{"formula": "Ba2H2Br3Cl", "sg": "Pm", "xc": "GGA-PBEsol", "mean electronic relative permittivity": 3.430, "long-wavelength refractive index (mean over directions)": 1.852}
{"formula": "rhombohedral AsInTe3", "sg": "R3m", "xc": "HSE", "computed band gap [eV]": 1.01}
{"formula": "tetragonal Hf2Zn(100) surface", "sg": "I4/mmm", "case": "11.2 Å thick layer", "xc": "GGA-PBEsol", "computed band gap [eV]": 0.00}
{"formula": "monoclinic BiNaO4Ti", "sg": "P2/c", "xc": "r²SCAN+rVV10", "magnetic moment [μB per atom]": 0.00}
{"formula": "triclinic Au2O3Sn2", "sg": "P1", "xc": "r²SCAN+rVV10", "volume [Å³ per atom]": 14.6}
{"formula": "trigonal SSe5Zr3", "sg": "P3m1", "case": "+2% biaxial strain in (0001), no Poisson relaxation", "xc": "PET-OMat-S+D3(BJ) (machine-learned potential)", "lowest optical phonon at the zone centre (negative if imaginary) [cm⁻¹]": 23.87}
{"formula": "tetragonal AgCs2F5", "sg": "P4/mmm", "xc": "HSE", "computed band gap [eV]": 1.47}
{"formula": "monoclinic CoCr7Mo2Sc2", "sg": "Pm", "case": "two solute atoms far from each other", "xc": "TM", "density of states within about 0.4 eV of the Fermi level [states/eV per atom]": 1.045}
{"formula": "orthorhombic CaIn4Rh", "sg": "Pmma", "case": "tin incorporated on the indium sublattice (next to 2 Ca, 8 In and 2 Rh), site fraction 1/16", "xc": "r²SCAN+rVV10+SOC", "density of states within about 0.4 eV of the Fermi level [states/eV per atom]": 0.221}
{"formula": "monoclinic Bi3Br2ISr6", "sg": "C2/m", "xc": "HSE", "volume [Å³ per atom]": 39.5}
{"formula": "cubic CuHfZnZr", "sg": "F-43m", "xc": "r²SCAN", "volume [Å³ per atom]": 17.6}
{"formula": "NbAuZn2", "sg": "P4/mmm", "xc": "r²SCAN", "shear modulus [GPa]": 51.5, "Young's modulus [GPa]": 138, "Poisson ratio": 0.34, "density [g/cm³]": 11.1, "hydrostatic bulk modulus [GPa]": 147, "universal anisotropy index": 1.4}